beta-gallium monosulfide (P63/mmc, hexagonal); a calculation of effective masses (r2SCAN on HSE06's structure, without spin-orbit coupling); r²SCAN mean hole effective mass m_h* 1.09 m_e; m*_DOS,e 2.14 m_e; m*_e along the lightest axis 0.51 m_e; effective electron mass m_n* in the direction of largest mass 1.38 m_e; energy separation to the next conduction band at the CBM 0.18 eV; valence-band DOS effective mass 3.87 m_e
Ba2LaMoO6 (Fm-3m, cubic); PBE; ρ 6.17 g/cc; energy above the convex hull of competing phases 35 meV atom⁻¹; cohesive energy 6.01 eV/atom; DOS(E_F) 0.38 per eV per atom